Calculated properties

r2SCAN+SOC gives CuHgInTe₃ (Cm) (remark: doubtful: it includes the strain energy of another functional's geometry) a formation energy from the elements of -0.31 eV/atom.
Boltzmann equation in r2SCAN gives ZnInAlTe₄ (I-4) (temperature: 300) an average lattice thermal conductivity at 300 K from the Boltzmann transport equation with r2SCAN of 4.46 W/(m·K), a r2SCAN phonon thermal conductivity κ_ph in the direction of poorest heat conduction at 300 K of 4.05 W/(m·K), a lattice thermal conductivity anisotropy κ_max/κ_min at 300 K (r2SCAN) of 1.15, a mean fractional phonon linewidth ⟨Γ/ω⟩ at T = 300 K from r²SCAN of 0.9 % and a proportion of κ_L due to wave-like phonon tunnelling at 300 K (Boltzmann equation, r2SCAN) of 0.93 %.
r2SCAN+U predicts that CaMnSbO₆ (P-31c) (T = 300 K) has a size of cubic forces relative to harmonic forces in per cent for classical thermal motion of 19, a 4ph percentage of the scattering rate of heat-carrying modes of 4 and a coherence contribution to lattice thermal conductivity in percent of 5.
r2SCAN gives Tl₃MnCr₂S₆ (C2/m) an orbital-resolved DOS at E_F for Tl 6s (eV⁻¹ per Tl atom) of 0.055, an orbital-resolved DOS at E_F for Tl 6p (eV⁻¹ per Tl atom) of 0.13, an orbital-resolved DOS at E_F for Mn 3d (eV⁻¹ per Mn atom) of 0.60, an orbital-resolved DOS at E_F for Cr 3d (eV⁻¹ per Cr atom) of 0.14 and an orbital-resolved DOS at E_F for S 3p (eV⁻¹ per S atom) of 0.25.
r2SCAN+U shifted to the HSE06 gap predicts that Sr₂TmWO₆ (C2/m) (remark: 4f levels left out) has a theoretical onset–gap separation (E_onset − E_gap) of 1.59 eV, a direct absorption onset at α = 10 μm⁻¹ of 2.88 eV, a direct absorption coefficient at 589 nm of 0.26 per μm and a theoretical maximum power conversion efficiency of a 0.5 μm thick solar cell from direct absorption of 7.4 %.
r2SCAN+rVV10 predicts that SnVS3 (Pnma) has a ρ × λ (worst axis) of 67.9 ×10⁻¹⁶ Ω m² and a spin polarization of the current of 27 %.
r2SCAN+rVV10 gives TiMo₂NbC₂ (Pm) a formation energy from the elements of -0.48 eV/atom.
r2SCAN shifted to the HSE06 gap gives La₂TiN₃H (Immm) a refractive index along the a axis at 589 nm of 3.15, a RI at 589 nm (along b) of 3.49 and a real part of the refractive index for E ∥ c at 589 nm of 4.43.
r2SCAN shifted to the HSE06 gap gives CaTiS₃ (calcium titanium sulfide) (Pnma) a theoretical onset–gap separation (E_onset − E_gap) of 0.08 eV, a direct absorption onset at α = 10 μm⁻¹ of 1.42 eV, a direct absorption coefficient at 589 nm of 38 per μm and a theoretical maximum power conversion efficiency of a 0.5 μm thick solar cell from direct absorption of 29.8 %.
r2SCAN+rVV10 gives Rb₂CrSe₃ (Cmcm) a g(E_F) of 0.39 per eV per atom.
r2SCAN gives La₁₂InGa₅ (Immm) an In 5p electron count per atom (filled states) of 2.5, a mean energy of the filled indium 5p states measured from the Fermi level of -1.05 eV, a Ga 4s electron count per atom (filled states) of 1.1, a mean energy of the filled gallium 4s states measured from the Fermi level of -5.76 eV, a Ga 4p electron count per atom (filled states) of 2.1 and a mean energy of the filled gallium 4p states measured from the Fermi level of -1.26 eV.
HISS predicts that BaV₂F₆ (11-20) (P-31m) (5.5-Å-thick slab) (remark: not the ground state) has a largest on-site spin moment of 2.354 μ_B.